First-principles data

compound  symmetry  functional  result
cubic Zr₆PtGa  Pm3̄  r²SCAN  Zr 4d PDOS at EF (states/eV/Zr atom) 1.27; Pt 5d PDOS at EF (states/eV/Pt atom) 0.23; Ga 4s PDOS at EF (states/eV/Ga atom) 0.038; Ga 4p PDOS at EF (states/eV/Ga atom) 0.17
rhombohedral AuSn₂S  R3̄m  r²SCAN  Au 5d PDOS at EF (states/eV/Au atom) 0.056; Sn 5s PDOS at EF (states/eV/Sn atom) 0.091; Sn 5p PDOS at EF (states/eV/Sn atom) 0.45; S 3p PDOS at EF (states/eV/S atom) 0.26